We ran r²SCAN+U on nickel ruthenium chloride (NiRuCl6) (P312, #149) and found that its unit-cell volume is 194.7 Å³, its number of atoms in the cell is 8 and its volume per atom is 24.34 Å³.

We ran r2SCAN on In2NAs (Pmc21) and found that its unit-cell volume (Z = 2) is 169.7 Å³.

We ran SevenNet-l3i5 (machine-learned potential) on HfMo3CN3 (Amm2) (remark: doubtful: it relaxed to a cell whose proportions differ from the given one's by over 8%) and found that its unit-cell volume (16 atoms) is 179.0 Å³.

We ran PET-OMat-S (machine-learned potential) on intermetallic Nb2TiMo2 (I4/mmm, #139) and found that its unit-cell volume (10 atoms) is 169.1 Å³.

When MoCo4Al5 (P4/mmm) is calculated with r2SCAN, the unit-cell volume (Z = 1) is 120.1 Å³ and the volume per atom is 12.01 Å³.

When SbI5Cl6 (P-1, #2) is calculated with r²SCAN+rVV10, the unit-cell volume is 426.0 Å³ and the number of atoms in the cell is 12.

When sodium copper sulfide (NaCu5S3) (P6322, #182) is calculated with r²SCAN+rVV10, the unit-cell volume is 283.0 Å³, the number of atoms in the cell is 18 and the volume per atom is 15.72 Å³.

When lithium rhenium chloride (LiReCl6) (C2/m, #12) is calculated with rVV10, the unit-cell volume (Z = 2) is 368.5 Å³ and the volume per atom is 23.03 Å³.

When Mo2IrCo2Pt3 (Pmm2) is calculated with r2SCAN, the unit-cell volume (Z = 1) is 114.0 Å³.

We ran r²SCAN+rVV10 on zirconium nickel antimonide (ZrNi2Sb) (P63/mmc, #194) and found that its unit-cell volume is 125.1 Å³, its number of formula units Z is 2 and its volume per atom is 15.64 Å³.

We ran r2SCAN on intermetallic BaAu2ZnAl (I-4m2, #119) and found that its unit-cell volume (10 atoms) is 230.6 Å³ and its volume per atom is 23.06 Å³.

When tantalum vanadium carbide (Ta5VC6) (P-3m1, #164) is calculated with r2SCAN, the unit-cell volume is 129.3 Å³ and the number of atoms in the cell is 12.

When yttrium gold copper silicide (YAuCuSi2) (I-4m2, #119) is calculated with r2SCAN, the unit-cell volume is 169.4 Å³ and the number of atoms in the cell is 10.

When Ni2BC (Pm, #6) is calculated with r2SCAN, the unit-cell volume (4 atoms) is 31.92 Å³.

We ran LDA on rock-salt GaAs (Fm-3m) and found that its unit-cell volume is 146.1 Å³ and its number of atoms in the cell is 8.

We ran PET-MAD-S 1.6 (machine-learned potential) on potassium mercury fluoride (KHg2F5) (Immm, #71) and found that its unit-cell volume (Z = 2) is 248.1 Å³ and its volume per atom is 15.50 Å³.